Q: What does PET-OMAD-S+D3(BJ) (machine-learned potential) give for InGa7Te2Se6 (space group P3m1, No. 156)?
A: The energy of formation is -0.41 eV per atom.

Q: What does r²SCAN + spin-orbit coupling give for holes in Ba3SrGe2 (space group Ibam) (remark: The undoped crystal's own electrons and holes change the coefficient by 10 μV/K or more up to 10¹⁹ per cm³ at 300 K, up to 10¹⁹ at 600 K and up to 10²⁰ at 900 K, and the second set's often at heavier doping and lower temperature too. Those values, of which some even have their sign reversed, hang on the gap, and on giving electrons and holes the same relaxation time. r2SCAN usually makes a gap too narrow. HSE06 gives these bands a gap of 0.24 eV)?
A: The Seebeck coefficient at 300 K (doping 1e+18 per cm³) is 54 μV/K, the Seebeck coefficient at 300 K (doping 1e+19 per cm³) is 227 μV/K, the Seebeck coefficient at 300 K (doping 1e+20 per cm³) is 109 μV/K and the Seebeck coefficient at 300 K (doping 1e+21 per cm³) is 25 μV/K.

Task: estimate the r²SCAN+U and HSE06 result for BiNiF5 (space group C2/c, No. 15).
Answer: static permittivity 11.5

Q: What does r²SCAN+rVV10 give for Ba4SbPO (space group I4mm)?
A: The field gradient Vzz (Sb) is -5.85 ×10²¹ V/m², the field gradient's asymmetry (Sb) is 0.00, the quadrupole coupling size (Sb) is 76.8 MHz, the highest NQR line (Sb) is 23.0 MHz, the field gradient Vzz (P) is -1.71 ×10²¹ V/m² and the field gradient's asymmetry (P) is 0.00.

Task: estimate the r2SCAN meta-GGA result for Cd4HgSeTe4 (space group R3m).
Answer: energy of formation -0.52 eV per atom

Q: What does HSE06 hybrid DFT give for SrLa2Te2F4 (space group I4/mmm)?
A: The calculated smallest direct gap is 1.365 eV.

Q: What does r²SCAN+rVV10 with HSE06 band edges give for Sb on Se's site in AgAuTeSe3 (space group P21/m) (site 4f at 0.06 0.01 0.29, in the growth that favours it most)?
A: The formation energy with Fermi level in mid gap is 0.95 eV.

Q: What does r2SCAN meta-GGA give for AcSnSbO6 (space group P-31c, No. 163)?
A: The mean electron mass is 0.39 electron masses.

Task: estimate the r²SCAN+rVV10 result for PuSnCl5 (space group P21/m, No. 11).
Answer: magnetisation 0.30 T

Q: What does LAK give for alpha-AgGaO2 (space group R-3m)?
A: The elastic constant C33 is 403 GPa, the elastic constant C44 is 9.1 GPa and the elastic constant C66 is 82.4 GPa.

Q: What does LDA (VWN) give for beta-molybdenum digermanide (space group I4/mmm, No. 139) (under uniaxial strain of +0.8% in the [110] direction)?
A: The calculated band gap is 0.00 eV.
In the lab, unstrained MoGe2 (phase not stated) shows a band gap of 0 eV (metallic, no gap).

Q: What does DFT (PBEsol) give for Al5SiTe4 (space group I4/m, No. 87) (using the Sc5SiTe4 cell parameters)?
A: The density of states within about 0.2 eV of the Fermi level is 0.289 states/eV per atom.

Q: What does MACE-MPA-0 (machine-learned potential) give for In3SbSe2 (space group I4/mmm) (+2.4% uniaxial strain along [110], other dimensions held)?
A: The energy relative to the unstrained cell is 3.527 meV/atom and the uniaxial stress, positive in tension is 1.666 GPa.

Task: estimate the r²SCAN+rVV10 result for TlCu2SnBr8 (space group P-1, No. 2).
Answer: mean electron mass 4.30 electron masses

Task: estimate the r²SCAN+rVV10 with HSE06 band edges result for P-3m1 La2O2S(0001) on C2/m CuNbO3(110).
Answer: valence offset (film less substrate) -0.69 eV and conduction offset (film less substrate) 1.15 eV

Task: estimate the HSE06 hybrid DFT result for S on the P site in CuIn2PS2 (space group I-4m2, No. 119).
Answer: transition level above valence band (+1/0) 0.97 eV and transition level below conduction band (+1/0) 0.01 eV